According to r2SCAN, Pt6Cu5P (No. 12) has a Pt 5d PDOS per atom integrated over occupied states of 9.1, a centroid of the occupied Pt 5d PDOS (EF = 0) of -3.45 eV, a Cu 3d PDOS per atom integrated over occupied states of 9.7, a centroid of the occupied Cu 3d PDOS (EF = 0) of -2.44 eV, a P 3p PDOS per atom integrated over occupied states of 3.4 and a centroid of the occupied P 3p PDOS (EF = 0) of -6.25 eV.

At the r2SCAN level, Cs2CaZn2O4 (C2/m) shows a Cs 5p PDOS per atom integrated over occupied states of 5.9, a centre of gravity of the occupied Cs 5p states with respect to the top of the valence band of -8.06 eV, a Zn 3d PDOS per atom integrated over occupied states of 9.9, a centre of gravity of the occupied Zn 3d states with respect to the top of the valence band of -4.99 eV, an O 2p PDOS per atom integrated over occupied states of 5.4 and a centre of gravity of the occupied O 2p states with respect to the top of the valence band of -1.60 eV.

According to r2SCAN, Li4Ho3YS8 (R-3m) has a Ho 5d PDOS per atom integrated over occupied states of 1.8, an Y 4d PDOS per atom integrated over occupied states of 1.8, a S 3p PDOS per atom integrated over occupied states of 4.9 and a centre of gravity of the occupied S 3p states with respect to the top of the valence band of -1.80 eV.

According to r2SCAN, Li6Gd(BO3)3 (P21/c) has a Gd 5d PDOS per atom integrated over occupied states of 1.2, a centre of gravity of the occupied Gd 5d states with respect to the top of the valence band of -3.11 eV, a Gd 4f PDOS per atom integrated over occupied states of 7.1, a centre of gravity of the occupied Gd 4f states with respect to the top of the valence band of -2.31 eV, a B 2p PDOS per atom integrated over occupied states of 1.1 and a centre of gravity of the occupied B 2p states with respect to the top of the valence band of -4.25 eV.

According to r2SCAN+rVV10, Ba2Pd4PtBi3 (No. 115) has a Bi 6s PDOS per atom integrated over occupied states of 1.7, a centroid of the occupied Bi 6s PDOS (EF = 0) of -11.24 eV, a Bi 6p PDOS per atom integrated over occupied states of 3.6 and a centroid of the occupied Bi 6p PDOS (EF = 0) of -2.99 eV.

At the r2SCAN level, La2ScIn (P21/m) shows a La 5d PDOS per atom integrated over occupied states of 2.4, a centroid of the occupied La 5d PDOS (EF = 0) of -1.15 eV, a La 4f PDOS per atom integrated over occupied states of 0.1, a centroid of the occupied La 4f PDOS (EF = 0) of -0.73 eV, a Sc 3d PDOS per atom integrated over occupied states of 1.6 and a centroid of the occupied Sc 3d PDOS (EF = 0) of -0.90 eV.

According to r2SCAN+rVV10, C15H10BF2N3O2 (P-1) has an O 2p PDOS per atom integrated over occupied states of 4.4, a centre of gravity of the occupied O 2p states with respect to the top of the valence band of -3.88 eV, a N 2p PDOS per atom integrated over occupied states of 3.0, a centre of gravity of the occupied N 2p states with respect to the top of the valence band of -6.16 eV, a F 2p PDOS per atom integrated over occupied states of 5.5 and a centre of gravity of the occupied F 2p states with respect to the top of the valence band of -4.70 eV.

According to r2SCAN, SrZn5Ga7 (Imm2) has a Zn 3d PDOS per atom integrated over occupied states of 10, a centroid of the occupied Zn 3d PDOS (EF = 0) of -8.01 eV, a Ga 4s PDOS per atom integrated over occupied states of 1.4, a centroid of the occupied Ga 4s PDOS (EF = 0) of -6.03 eV, a Ga 4p PDOS per atom integrated over occupied states of 2.5 and a centroid of the occupied Ga 4p PDOS (EF = 0) of -4.01 eV.

According to r2SCAN, AcPd3Au2 (No. 191) has an Ac 6d PDOS per atom integrated over occupied states of 2.0, a centroid of the occupied Ac 6d PDOS (EF = 0) of -3.38 eV, an Ac 5f PDOS per atom integrated over occupied states of 0.5, a centroid of the occupied Ac 5f PDOS (EF = 0) of -2.99 eV, a Pd 4d PDOS per atom integrated over occupied states of 9.4 and a centroid of the occupied Pd 4d PDOS (EF = 0) of -2.43 eV.

According to r2SCAN, Pd9CuGa2 (No. 123) has a Ga 4p PDOS per atom integrated over occupied states of 2.0 and a centroid of the occupied Ga 4p PDOS (EF = 0) of -3.93 eV.

According to r2SCAN+rVV10, BaHg3Sb (No. 107) has a Ba 5p PDOS per atom integrated over occupied states of 6.0, a centroid of the occupied Ba 5p PDOS (EF = 0) of -14.43 eV, a Hg 5d PDOS per atom integrated over occupied states of 10, a centroid of the occupied Hg 5d PDOS (EF = 0) of -7.67 eV, a Sb 5s PDOS per atom integrated over occupied states of 1.9 and a centroid of the occupied Sb 5s PDOS (EF = 0) of -9.46 eV.

At the r2SCAN level, K3LuIr2O9 (P63/mmc) shows a K 3p PDOS per atom integrated over occupied states of 6.0, a centre of gravity of the occupied K 3p states with respect to the top of the valence band of -12.26 eV, a Lu 5d PDOS per atom integrated over occupied states of 1.3, a centre of gravity of the occupied Lu 5d states with respect to the top of the valence band of -3.39 eV, a Lu 4f PDOS per atom integrated over occupied states of 14 and a centre of gravity of the occupied Lu 4f states with respect to the top of the valence band of -2.51 eV.